First-principles data

Q: What does DFT-r2SCAN give for tetragonal Hf1 Na2 O6 Re1 (space group I4/m)?
A: The magnetic moment is 0.03 μB per atom.